First-principles data

ZrSn2 in Fddd by r2SCAN meta-GGA => states at Fermi level with spin-orbit coupling 0.34 per eV per atom
NiAuZn in Cm by r2SCAN meta-GGA => states at Fermi level with spin-orbit coupling 0.40 per eV per atom
Ba2PdAu3In4 in P-4m2 by r2SCAN meta-GGA => states at Fermi level with spin-orbit coupling 0.51 per eV per atom